{"compound": "Sr3Cr2O8", "space_group": "R-3m", "system": "-0.75% uniaxial strain along [0001]", "method": "DFT-r2SCAN", "mean transverse normal strain [%]": 0.286}
{"compound": "trigonal C6Si3Ti2V", "space_group": "P3m1, trigonal", "system": "+1% uniaxial strain along [11-20]", "method": "DFT-r2SCAN", "mean transverse normal strain [%]": -0.239}
{"compound": "tetragonal Cl2Fe2OS2Sr2", "space_group": "I4/mmm, tetragonal", "system": "-1% uniaxial strain along [001]", "method": "DFT-r2SCAN", "mean transverse normal strain [%]": 0.169}
{"compound": "rhombohedral Hf3Al2B4 (hafnium aluminum boride)", "space_group": "R32, rhombohedral", "system": "-1.6% uniaxial strain along [1-100]", "method": "DFT-r2SCAN", "mean transverse normal strain [%]": 0.447}
{"compound": "trigonal N2SeTh2", "space_group": "P-3m1, trigonal", "system": "+1% uniaxial strain along [1-100]", "method": "DFT-r2SCAN", "mean transverse normal strain [%]": -0.312}